Simulation summary

Formula & Symmetry & Method & Magnetic moment [μB/atom] \\
\hline
CrVW2O8 & Cmmm & r2SCAN+U & 0.58 \\
monoclinic NiC$_2$N$_2$SeS & Cm, No. 8 & mBJ & 0.29 \\